Computed values

TbIr3B2 (No. 191), electron transport
functional: HSE06
(PF/τ)_max (300 K): 1.3 ×10¹⁰ W/(m K² s)
(PF/τ)_max (600 K): 4.2 ×10¹⁰ W/(m K² s)
(PF/τ)_max (900 K): 8.8 ×10¹⁰ W/(m K² s)

K2PdF4 (No. 12), p-type conduction
functional: r²SCAN with spin–orbit coupling
remark: The holes are so heavy that they may hop rather than move in bands, which the calculation assumes
(PF/τ)_max (300 K): 3.7 ×10¹⁰ W/(m K² s)
(PF/τ)_max (600 K): 3.0 ×10¹⁰ W/(m K² s)
(PF/τ)_max (900 K): 2.4 ×10¹⁰ W/(m K² s)